We ran DFT (r2SCAN) on Ca3Au8Bi [R3m] and found that its imaginary dielectric function ε2 (interband only) at 0.5 eV is 77, its imaginary dielectric function ε2 (interband only) at 0.75 eV is 72, its imaginary dielectric function ε2 (interband only) at 1 eV is 63, its imaginary dielectric function ε2 (interband only) at 1.25 eV is 39, its imaginary dielectric function ε2 (interband only) at 1.5 eV is 27 and its imaginary dielectric function ε2 (interband only) at 2 eV is 16.

We ran SevenNet-l3i5 (machine-learned potential) on orthorhombic Ca2Nb2SnGe [No. 63] (+1% uniaxial strain parallel to [010]) and found that its strain energy is 0.484 meV per atom and its stress along the uniaxial loading direction (positive for tension) is 0.648 GPa.